[r2SCAN] ScPd6Sb in #123: resistivity at 300 K (a) = 33 μΩ cm, resistivity at 300 K (c) = 42 μΩ cm